First-principles data

GGA-PBEsol run on TiNbC2 (R3m, #160) finished: E_f = -0.58 eV atom⁻¹
r2SCAN meta-GGA run on Li4BaPb8 (I4/mmm) finished: E_f = -0.32 eV atom⁻¹